First-principles data

At the HSE06, with r²SCAN's spin-orbit correction level, Al$_3$Ga$_5$Zn$_4$O$_{16}$ (space group R-3m, rhombohedral) (wavelength: 213, thickness: 1000, diameter: 30, bias: 2, gap: HSE06, bands: hse06) shows a calculated bandgap of the photodiode absorber of 4.88 eV.
At the HSE06, with r²SCAN's spin-orbit correction level, Ba$_2$GeP$_2$N$_6$ (space group C222$_1$, orthorhombic) (wavelength: 248, thickness: 2000, diameter: 50, bias: 3, gap: HSE06, bands: semilocal) shows a calculated bandgap of the photodiode absorber of 4.53 eV.
At the HSE06, with r²SCAN's spin-orbit correction level, SrGe$_2$O$_5$ (space group Pnma, orthorhombic) shows a calculated bandgap of the photodiode absorber of 4.56 eV.